First-principles data

Formula & Space group & Method & Result \\
\hline
titanium rhodium germanide (Ti$_2$Rh$_5$Ge) & Pbam & r2SCAN & interband ε2 (3 eV) 35; interband ε2 (5 eV) 9.7 \\
Sc5SbTe4 & Immm & r2SCAN+rVV10 & interband ε2 (3 eV) 7.1; interband ε2 (5 eV) 8.3 \\
cubic perovskite BaVO$_3$ & - & r2SCAN+U & interband ε2 (3 eV) 4.0; interband ε2 (5 eV) 5.4 \\
La2Sc2Ga2O & I4/mmm & r2SCAN & interband ε2 (0.5 eV) 20; interband ε2 (0.75 eV) 38; interband ε2 (1 eV) 39; interband ε2 (1.25 eV) 31; interband ε2 (1.5 eV) 20; interband ε2 (2 eV) 15 \\
AgI$_2$Br$_4$ & P1 & r2SCAN+rVV10 & interband ε2 (3 eV) 3.4; interband ε2 (5 eV) 0.87 \\
Mg2NbPd3 & P4/mmm & r2SCAN & interband ε2 (3 eV) 11; interband ε2 (5 eV) 7.4 \\
Ni$_4$Sb$_3$As & P$\bar{6}$m2 & r2SCAN & interband ε2 (3 eV) 12; interband ε2 (5 eV) 8.1 \\
ScCu4Si2 & P42/mnm & r2SCAN & interband ε2 (3 eV) 12; interband ε2 (5 eV) 8.5 \\